Computed values

Task: estimate the hybrid DFT (HSE06) result for CsLaO2 (space group P63/mmc).
Answer: calculated bandgap 4.25 eV

Q: What does r2SCAN+rVV10 give for intermetallic CaHfIr2 (space group Cmcm, no. 63)?
A: The D_calc is 13.20 g/cm^3, the decomposition energy ΔEd (compound minus competing phases) is 104 meV atom⁻¹, the cohesion energy is 6.65 eV/atom and the D(EF) is 0.37 per eV per atom.

Q: What does r2SCAN+U give for the sodium silver cobalt oxide NaAgCo2O4 (space group P-6m2, no. 187)?
A: The V/N is 10.1 Å³ per atom.

Q: What does DFT (r2SCAN) give for SrPt (space group Cmcm)?
A: The ΔEf is -0.87 eV/atom.

Q: What does DFT (r2SCAN) give for Y3Pd (space group Pnma)?
A: The D_calc is 5.48 g/cm^3, the decomposition energy ΔEd (compound minus competing phases) is -12 meV atom⁻¹, the cohesion energy is 4.60 eV/atom and the D(EF) is 0.92 per eV per atom.

Q: What does DFT (r2SCAN) give for the tungsten osmium silicide WOsSi3 (space group I4mm, no. 107) (spin-paired calculation)?
A: The ΔEf is -0.17 eV/atom.

Task: estimate the DFT (r2SCAN) result for the rubidium osmium niobium oxide Rb2OsNbO6 (space group Fm-3m, no. 225).
Answer: maximum local magnetic moment 1.08 μB and magnitude of the spin polarisation of the Fermi-level density of states 0.0 %

Q: What does MS2 give for Cu2O (cuprous oxide) (space group Pn-3m, no. 224)?
A: The harmonic mean of the directional hole effective masses is 0.319 m0.
Experimentally, it has a hole mass of 0.58 m_e (cyclotron resonance).